{"formula": "YAgMgF6", "sg": "P42nm", "xc": "r2SCAN meta-GGA", "cell volume V [Å³]": 262.6, "number of formula units Z": 2}
{"formula": "Pb₂SSe", "sg": "P4/nmm, No. 129", "xc": "DFT-LDA", "unit cell volume [Å³]": 209.0, "number of formula units Z": 2}
{"formula": "columbite-type nickel(II) metavanadate", "xc": "r²SCAN+U", "cell volume V [Å³]": 354.2, "number of atoms in the cell": 36}
{"formula": "Tl₅Y₃S₁₂", "sg": "C2/m, No. 12", "xc": "r2SCAN meta-GGA", "cell volume V (40 atoms) [Å³]": 1062}
{"formula": "Sn₂Ge₃S₂Te₃", "sg": "Cm, No. 8", "xc": "GGA-PBEsol", "volume of the unit cell (20 atoms) [Å³]": 502.3}
{"formula": "Mo₃Rh", "sg": "Pm3̄n, No. 223", "xc": "r2SCAN meta-GGA", "unit cell volume (8 atoms) [Å³]": 122.1, "volume per atom [Å³]": 15.26}
{"formula": "BaNb2O6", "sg": "Pbam", "xc": "r2SCAN meta-GGA", "unit cell volume (Z = 2) [Å³]": 250.2}
{"formula": "Ga2Al5BN8", "sg": "P3m1", "xc": "GGA-PBE", "volume of the unit cell (Z = 1) [Å³]": 165.9}